First-principles data

compound & symmetry & system & theory & remark & result \\
\hline
Sr$_6$TeSe$_3$S$_2$ & C2/m & electrons & HSE06 + SOC & - & max. power factor/τ (T = 300 K) 10 ×10¹⁰ W/(m K² s); max. power factor/τ (T = 600 K) 28 ×10¹⁰ W/(m K² s); max. power factor/τ (T = 900 K) 48 ×10¹⁰ W/(m K² s) \\
Zn$_2$SnSiN$_4$ & I-4 & holes & HSE06 + SOC & - & max. power factor/τ (T = 300 K) 46 ×10¹⁰ W/(m K² s); max. power factor/τ (T = 600 K) 87 ×10¹⁰ W/(m K² s); max. power factor/τ (T = 900 K) 99 ×10¹⁰ W/(m K² s) \\
As$_5$Te$_7$I & Cm & electrons & r²SCAN + SOC & The undoped crystal's own electrons and holes change the coefficient by 10 μV/K or more up to 10¹⁹ per cm³ at 600 K and up to 10²⁰ at 900 K, and the second set's often at heavier doping and lower temperature too. Those values hang on the gap, and on giving electrons and holes the same relaxation time. r2SCAN usually makes a gap too narrow. HSE06 gives these bands a gap of 0.57 eV & max. power factor/τ (T = 300 K) 11 ×10¹⁰ W/(m K² s); max. power factor/τ (T = 600 K) 24 ×10¹⁰ W/(m K² s); max. power factor/τ (T = 900 K) 35 ×10¹⁰ W/(m K² s) \\
barium yttrium oxide & Cmcm & electrons & r²SCAN + SOC & - & max. power factor/τ (T = 300 K) 3.7 ×10¹⁰ W/(m K² s); max. power factor/τ (T = 600 K) 10 ×10¹⁰ W/(m K² s); max. power factor/τ (T = 900 K) 19 ×10¹⁰ W/(m K² s) \\
Sr$_2$AgO$_2$F & R-3m & holes & HSE06 + SOC & - & max. power factor/τ (T = 300 K) 27 ×10¹⁰ W/(m K² s); max. power factor/τ (T = 600 K) 36 ×10¹⁰ W/(m K² s); max. power factor/τ (T = 900 K) 39 ×10¹⁰ W/(m K² s) \\
w-boron nitride & - & holes & r²SCAN + SOC & - & largest ratio of power factor to scattering time at 600 K with a thermopower of at least 100 μV/K in magnitude 24 ×10¹⁰ W/(m K² s) \\
Y$_3$MgAlS$_7$ & P6$_3$ & holes & HSE06 + SOC & - & max. power factor/τ (T = 300 K) 6.6 ×10¹⁰ W/(m K² s); max. power factor/τ (T = 600 K) 15 ×10¹⁰ W/(m K² s); max. power factor/τ (T = 900 K) 21 ×10¹⁰ W/(m K² s) \\
AgHg$_2$InTe$_4$ & I-42m & electrons & HSE06 + SOC & - & max. power factor/τ (T = 300 K) 0.62 ×10¹⁰ W/(m K² s); max. power factor/τ (T = 600 K) 1.9 ×10¹⁰ W/(m K² s); max. power factor/τ (T = 900 K) 4.0 ×10¹⁰ W/(m K² s) \\
Li2B4O7 & I41cd & holes & r²SCAN + SOC & The holes are so heavy that they may hop rather than move in bands, which the calculation assumes & max. power factor/τ (T = 300 K) 8.8 ×10¹⁰ W/(m K² s); max. power factor/τ (T = 600 K) 7.2 ×10¹⁰ W/(m K² s); max. power factor/τ (T = 900 K) 5.8 ×10¹⁰ W/(m K² s) \\
SnB$_2$O$_3$F$_2$ & P31m & holes & r²SCAN + SOC & - & max. power factor/τ (T = 300 K) 13 ×10¹⁰ W/(m K² s); max. power factor/τ (T = 600 K) 36 ×10¹⁰ W/(m K² s); max. power factor/τ (T = 900 K) 49 ×10¹⁰ W/(m K² s) \\
trigonal GST & - & electrons & r²SCAN + SOC & The undoped crystal's own electrons and holes change the coefficient by 10 μV/K or more up to 10¹⁹ per cm³ at 300 K, up to 10²⁰ at 600 K and up to 10²¹ at 900 K, and the second set's often at heavier doping and lower temperature too. Those values, of which some even have their sign reversed, hang on the gap, and on giving electrons and holes the same relaxation time. r2SCAN usually makes a gap too narrow. HSE06 gives these bands a gap of 0.09 eV & max. power factor/τ (T = 300 K) 26 ×10¹⁰ W/(m K² s); max. power factor/τ (T = 600 K) 37 ×10¹⁰ W/(m K² s); max. power factor/τ (T = 900 K) 44 ×10¹⁰ W/(m K² s) \\
Ba3W2O9 & R-3m & electrons & HSE06 + SOC & - & max. power factor/τ (T = 300 K) 4.6 ×10¹⁰ W/(m K² s); max. power factor/τ (T = 600 K) 12 ×10¹⁰ W/(m K² s); max. power factor/τ (T = 900 K) 22 ×10¹⁰ W/(m K² s) \\
InGa4Sb5 & R3m & holes & HSE06 + SOC & - & max. power factor/τ (T = 300 K) 2.4 ×10¹⁰ W/(m K² s); max. power factor/τ (T = 600 K) 6.8 ×10¹⁰ W/(m K² s); max. power factor/τ (T = 900 K) 14 ×10¹⁰ W/(m K² s) \\
B1 calcium polonide & - & electrons & HSE06 + SOC & - & max. power factor/τ (T = 300 K) 10 ×10¹⁰ W/(m K² s); max. power factor/τ (T = 600 K) 27 ×10¹⁰ W/(m K² s); max. power factor/τ (T = 900 K) 48 ×10¹⁰ W/(m K² s) \\
ZnSiP & C2/m & holes & r²SCAN + SOC & The undoped crystal's own electrons and holes change the coefficient by 10 μV/K or more up to 10¹⁹ per cm³ at 300 K, up to 10²⁰ at 600 K and up to 10²⁰ at 900 K, and the second set's often at heavier doping and lower temperature too. Those values, of which some even have their sign reversed, hang on the overlap, and on giving electrons and holes the same relaxation time. r2SCAN can close a real gap. HSE06 gives these bands a gap of 0.37 eV & largest ratio of power factor to scattering time at room temperature with a thermopower of at least 100 μV/K in magnitude 3.1 ×10¹⁰ W/(m K² s); largest ratio of power factor to scattering time at 600 K with a thermopower of at least 100 μV/K in magnitude 9.7 ×10¹⁰ W/(m K² s); largest ratio of power factor to scattering time at 900 K with a thermopower of at least 100 μV/K in magnitude 25 ×10¹⁰ W/(m K² s) \\
BaZrO3 & R-3c & electrons & HSE06 + SOC & - & max. power factor/τ (T = 300 K) 12 ×10¹⁰ W/(m K² s); max. power factor/τ (T = 600 K) 39 ×10¹⁰ W/(m K² s); max. power factor/τ (T = 900 K) 76 ×10¹⁰ W/(m K² s) \\
Sr$_4$BiSbO & I4mm & electrons & r²SCAN + SOC & - & max. power factor/τ (T = 300 K) 3.3 ×10¹⁰ W/(m K² s); max. power factor/τ (T = 600 K) 12 ×10¹⁰ W/(m K² s); max. power factor/τ (T = 900 K) 24 ×10¹⁰ W/(m K² s) \\
Ba$_2$HfTe$_2$S$_2$ & I4/mmm & holes & HSE06 + SOC & - & max. power factor/τ (T = 300 K) 3.9 ×10¹⁰ W/(m K² s); max. power factor/τ (T = 600 K) 12 ×10¹⁰ W/(m K² s); max. power factor/τ (T = 900 K) 21 ×10¹⁰ W/(m K² s) \\
zinc-blende ZnS & F-43m & electrons & r²SCAN + SOC & - & max. power factor/τ (T = 300 K) 1.8 ×10¹⁰ W/(m K² s); max. power factor/τ (T = 600 K) 4.9 ×10¹⁰ W/(m K² s); max. power factor/τ (T = 900 K) 8.8 ×10¹⁰ W/(m K² s) \\
C$_6$H$_5$NO$_7$PbS & P-1 & holes & r²SCAN + SOC & - & max. power factor/τ (T = 300 K) 10 ×10¹⁰ W/(m K² s); max. power factor/τ (T = 600 K) 13 ×10¹⁰ W/(m K² s) \\
LaAu3Sc4O12 & Im-3 & electrons & HSE06 + SOC & - & max. power factor/τ (T = 300 K) 15 ×10¹⁰ W/(m K² s); max. power factor/τ (T = 600 K) 39 ×10¹⁰ W/(m K² s); max. power factor/τ (T = 900 K) 50 ×10¹⁰ W/(m K² s) \\
Sr2LaTaN4 & Pmn21 & electrons & r²SCAN + SOC & - & max. power factor/τ (T = 300 K) 7.0 ×10¹⁰ W/(m K² s); max. power factor/τ (T = 600 K) 18 ×10¹⁰ W/(m K² s); max. power factor/τ (T = 900 K) 29 ×10¹⁰ W/(m K² s) \\
Li$_8$N$_2$Se & I4$_1$md & electrons & r²SCAN + SOC & - & max. power factor/τ (T = 300 K) 12 ×10¹⁰ W/(m K² s); max. power factor/τ (T = 600 K) 26 ×10¹⁰ W/(m K² s); max. power factor/τ (T = 900 K) 34 ×10¹⁰ W/(m K² s) \\
pyrochlore indium germanate & - & electrons & HSE06 + SOC & - & max. power factor/τ (T = 300 K) 2.0 ×10¹⁰ W/(m K² s); max. power factor/τ (T = 600 K) 5.6 ×10¹⁰ W/(m K² s); max. power factor/τ (T = 900 K) 10 ×10¹⁰ W/(m K² s) \\